First-principles data

With DFT-LDA, we obtain for NaCl-type strontia (uniaxially strained by -0.5% along [110]) an E_strained − E_unstrained of 0.234 meV per atom and a σ_uniaxial (tensile > 0) of -0.768 GPa. Calculations on monoclinic Ga2La8Zn [C2/m, No. 12] with r2SCAN meta-GGA yield a zz component of the Zn electric-field-gradient tensor in its principal axis system of -2.29 ×10²¹ V/m², a Zn-site field-gradient asymmetry parameter of 0.13, a magnitude of e²qQ/h at the Zn site of 6.76 MHz, a highest zero-field quadrupole resonance frequency of the Zn nuclei of 2.02 MHz, a zz component of the Ga electric-field-gradient tensor in its principal axis system of -1.92 ×10²¹ V/m² and a Ga-site field-gradient asymmetry parameter of 0.25. With r²SCAN+rVV10 with HSE06 band edges, we obtain for a nitrogen substitutional on sulfur in rhombohedral ordered CdSe0.2S0.8 [R3m, No. 160] (3a (0, 0, 0.25), allowed μi giving the lowest defect ΔHf) (remark: further charges may be stable) a formation energy E_f of the defect with charge +2 for a Fermi level at the top of the valence band of 3.44 eV, a formation energy E_f of the defect with charge +1 for a Fermi level at the top of the valence band of 3.63 eV, a formation energy E_f of the defect with charge 0 for a Fermi level at the top of the valence band of 3.42 eV and a formation energy E_f of the defect with charge -1 for a Fermi level at the top of the valence band of 3.76 eV. With HSE06 hybrid DFT, we obtain for a neutral aluminum vacancy (site 1 of 4) in monoclinic Al4Cu4Mo3 [Cm, No. 8] (33-atom cell, μi = μi(pure element)) (remark: doubtful: it includes the strain energy of another functional's geometry) a defect formation enthalpy ΔHf of 2.7 eV. With r2SCAN meta-GGA, we obtain for tetragonal Li2PtSc [P4/mmm, No. 123] (at 10 gigapascals) a min. optical phonon freq. at Γ (imag. as negative) of 107.4 cm-1. Calculations on Sb on Ge's site in Cu2CdGeSe3S [Cm] with r²SCAN with HSE06 band edges yield a (1+/0) charge transition level above the VBM of 0.77 eV and a donor ionization energy (1+/0) of 0.25 eV. With r2SCAN meta-GGA, we obtain for tetragonal Pt3Zn2 [P4/mmm, No. 123] a ρλ product along the least favorable axis of 14.2 ×10⁻¹⁶ Ω m². With HSE06+D3(BJ), we obtain for Bi substituting for Te in Hf3S5Te [P3m1] (1 in 4) a substitution energy of 1.5 eV. Calculations on SrPd2Al9 [P6/mmm] with r2SCAN meta-GGA yield a ⟨q_Bader⟩(Sr) of 1.35 e, a ⟨q_Bader⟩(Pd) of -4.45 e and a ⟨q_Bader⟩(Al) of 0.84 e. With phonons alone in r²SCAN, at 300 K, we obtain for tetragonal In3O2Y6 [I4/mmm, No. 139] an electron mean free path at 300 K of 7.51 nm and a r2SCAN electron-phonon resistivity at 300 K, SOC-corrected where applicable of 75.32 micro-ohm cm. With linear response in r²SCAN, we obtain for orthorhombic CdCu2La2 [Cmmm, No. 65] a λep (r2SCAN, with any SOC correction) of 0.75. Calculations on monoclinic MgO6Sr2Te [C2/m, No. 12] with r2SCAN meta-GGA yield a formation energy per atom of -2.6 eV/atom. With the relaxation of a second structure type (r²SCAN), we obtain for RbIrS2 [R-3m] a DFT band gap change on transformation to the chalcopyrite structure of -1.49 eV and a volume change on transformation to the chalcopyrite structure of 17.4 %. Calculations on monoclinic C11H20Cl2GeN2 [Cc, No. 9] with r²SCAN+rVV10 yield a zz component of the Ge electric-field-gradient tensor in its principal axis system of -18.8 ×10²¹ V/m², a Ge-site field-gradient asymmetry parameter of 0.26, a magnitude of e²qQ/h at the Ge site of 89.2 MHz and a highest zero-field quadrupole resonance frequency of the Ge nuclei of 14.8 MHz. With r2SCAN meta-GGA, we obtain for monoclinic NiSc4Te [P2_1/m, No. 11] a crystal density of 4.82 g/cc, a decomposition energy (negative if stable) of 22 meV per atom, a cohesive energy Ec of 4.46 eV/atom and an electronic density of states at the Fermi level N(EF) of 0.56 per eV per atom. With r²SCAN+rVV10, we obtain for orthorhombic AlAsS4 [P222, No. 16] a ⟨q_Bader⟩(Al) of 2.35 e, a ⟨q_Bader⟩(As) of 1.19 e and a ⟨q_Bader⟩(S) of -0.88 e.